DFT results

Crystal; Symmetry; System; Theory; Remark; Result
V2PtSi2; Immm; on the lattice of V2NiSi2; DFT (r2SCAN); without LO-TO splitting; highest-frequency Γ mode without LO–TO splitting 690 cm⁻¹
Na2LiScCl6; R3; -; DFT (r2SCAN); -; average electron effective mass 17.00 m0
Pd2BeB; Amm2; -; DFT (PBEsol); -; formation energy per atom -0.32 eV/atom
YCu2O4; I41/a; -; DFT (r2SCAN); -; net magnetic moment μ 0.00 μB per atom
Rb3Ac3HfO8; R-3m; -; DFT (r2SCAN); -; "average QTAIM charge of Rb 0.83 e; average QTAIM charge of Ac 2.19 e; average QTAIM charge of Hf 2.64 e; average QTAIM charge of O -1.46 e"
RbCrSe2; R3m; -; PBEsol+DMFT; -; "long-time d-shell moment in the paramagnet (maximum over sites) 3.276 μ_B; max. instantaneous d moment 3.465 μ_B"
Na3SrBi4OSe7; P1; -; r²SCAN+rVV10; -; "density 6.12 g/cm^3; formation energy ΔEcp relative to the most competing phases 102 meV atom⁻¹; atomisation energy per atom 3.31 eV/atom; DOS at EF 0.18 per eV per atom"
Zr5Sn3B; P63/mcm; (21-30) surface; r²SCAN+rVV10; -; surface energy 1.79 J/m^2
PbOsBr6; C2/c; -; r²SCAN+rVV10; -; "m*_DOS (electrons) 7.0 m0; conduction band effective density of states Nc at 300 K 4.6e+20 per cm³; energy difference from the first conduction band to the next with the same spin 0.00 eV; hole effective mass mp* 5.6 m0; density of states effective mass of holes 5.1 m0; valence-band effective DOS at 300 K 2.9e+20 per cm³"
rhombohedral Al2O3(01-12)/trigonal SiO2(10-11) heterojunction, lattice match 2; -; -; r²SCAN+rVV10 with HSE06 band edges; -; "ΔEv (Al2O3 relative to SiO2) 0.903 eV; ΔEc (Al2O3 relative to SiO2) 1.24 eV"
C11H15N3O3; P21; -; r²SCAN+rVV10; -; bulk modulus 12 GPa
Ni5Ge; Cmmm; -; DFT (r2SCAN); -; "hyperbolic window width 0.00 eV; mean interband ε″ (800–2500 nm) 56"
palmierite-type Sr3V2O8(01-15) grown on tetragonal CuAlSe2(103); -; -; r²SCAN+rVV10; -; "work of separation (WoS) 1.31 J/m^2; shortest interatomic distance across the interface 1.81 Å; interface dipole -2.27 eV"
SrCaPd2Ga4Si2; C2; -; MS-PBEl; doubtful: this method may have relaxed the cell to another structure than the given one; mean atomic volume 19.1 A^3/atom
LaCrMoO6; P-31c; -; r²SCAN+U; -; "Curie temp. 25 K; molecular-field ordering temperature 40 K; paramagnetic Curie temperature θp 40 K; spin-wave bandwidth 10 meV; spin stiffness D 19 meV Å²; exchange stiffness parameter 0.19 pJ/m"
Na2Sn(OH)6 (disodium tin hexahydroxide); R-3; -; hybrid DFT (HSE06); -; theoretical direct band gap 5.62 eV
D03 LaMg3(111) grown on hexagonal MoS2(0001); -; -; r²SCAN+rVV10; -; "shortest interatomic distance across the interface 2.59 Å; interface dipole -1.17 eV"
Ba2Cu2NpS5; C2/m; -; r²SCAN shifted to the HSE06 gap; -; "theoretical absorption onset energy minus bandgap 0.34 eV; direct optical absorption onset E_onset at 10 μm⁻¹ 2.08 eV; α_dir(589 nm) 10 per μm; maximum theoretical PV efficiency for a 0.5-micrometer-thick absorber (direct absorption only) 19.2 %"
Mg2Ga2Se3S2; P-3m1; -; the study of doping limits (r²SCAN+rVV10, against HSE06's band edges); -; "n-type pinning energy below the CBM 0.29 eV; lowest Fermi level attainable by p-type doping, referenced to the VBM 0.03 eV; larger of the n-type and p-type doping limits 0.29 eV"
BaMg4Ag2Zn; R-3m; -; DFT (r2SCAN); metallic, and in good metals electrons carry most of the heat; "bulk/shear modulus ratio 1.69; longitudinal acoustic velocity 3.89 km/s; transverse wave speed cT 2.23 km/s; average sound velocity 2.48 km/s; Debye characteristic temperature 254 K; minimum lattice thermal conductivity 0.55 W/mK"
AgPb2PuO6; R3; -; r²SCAN+U; -; mean atomic volume 15.4 A^3/atom
In0.5Ga0.5As0.875P0.125–InP heterointerface, strained to InP (001); -; -; HSE06 + spin-orbit coupling; -; "ΔEc (InP relative to In0.5Ga0.5As0.875P0.125) 0.225 eV; ΔEv (In0.5Ga0.5As0.875P0.125 relative to InP) 0.412 eV; theoretical band gap Eg of In0.5Ga0.5As0.875P0.125 0.747 eV; theoretical band gap Eg of InP 1.384 eV"
C15H11FN2O3S; P-1; -; r²SCAN+rVV10; -; "mean Bader atomic volume of carbon 10.1 Å³; mean Bader atomic volume of hydrogen 5.8 Å³; mean Bader atomic volume of oxygen 16.9 Å³; mean Bader atomic volume of nitrogen 16.0 Å³; mean Bader atomic volume of sulfur 5.5 Å³; mean Bader atomic volume of fluorine 15.4 Å³"
CuPbF6; P-3; -; WC; doubtful: it includes the strain energy of another functional's geometry; formation energy per atom -1.68 eV/atom
Ba3In3Sn; C2/m; -; DFT (r2SCAN); -; "Fermi-level DOS projected onto Ba 5d orbitals (per eV per Ba atom) 0.50; Fermi-level DOS projected onto In 5s orbitals (per eV per In atom) 0.042; Fermi-level DOS projected onto In 5p orbitals (per eV per In atom) 0.52; Fermi-level DOS projected onto Sn 5s orbitals (per eV per Sn atom) 0.019; Fermi-level DOS projected onto Sn 5p orbitals (per eV per Sn atom) 0.28"
Rb2WBr6; C2/m; (110) surface, ending in RbBr3 over W, from the bulk band edges; hybrid DFT (HSE06); -; surface EA 4.55 eV
PrCuS2; P2_1/c; -; DFT (r2SCAN); -; "u_rms(S) along a at 298 K 0.088 Å; rms displacement u_rms of S along [010] at T = 298 K 0.083 Å; u_rms of S along c at 298 K 0.087 Å"
Li(NH3)2Cl; C2/c; -; r²SCAN+rVV10; -; "m*_DOS (electrons) 0.58 m0; conduction band effective density of states Nc at 300 K 1.1e+19 per cm³; energy separation to the next conduction band 2.66 eV; hole effective mass mp* 3.0 m0; density of states effective mass of holes 7.7 m0; valence-band effective DOS at 300 K 5.4e+20 per cm³"
PbRuF6; P-1; -; DFT (r2SCAN); -; on-site magnetic moment m_Ru 1.17 μ_B
WMo3Se2S6; P-6m2; -; r²SCAN+rVV10; -; "tungsten electric field gradient (Vzz) -18.4 ×10²¹ V/m²; EFG asymmetry parameter η at the W site 0.00; selenium electric field gradient (Vzz) -9.64 ×10²¹ V/m²; EFG asymmetry parameter η at the Se site 0.00"
NaIn3P2Te2; P-4m2; -3% biaxial strain in the (001) plane, other dimensions held; DFT (PBEsol); -; theoretical energy gap 0.38 eV
amorphous Ag10Se90 (at.%); -; -; r²SCAN+rVV10; a learned potential made the glass; "harmonic heat capacity at 100 K 0.229 kJ/(kg K); harmonic heat capacity at 150 K 0.264 kJ/(kg K); harmonic heat capacity at 200 K 0.280 kJ/(kg K); harmonic heat capacity at 250 K 0.288 kJ/(kg K); harmonic heat capacity at 300 K 0.293 kJ/(kg K); harmonic heat capacity at 400 K 0.298 kJ/(kg K)"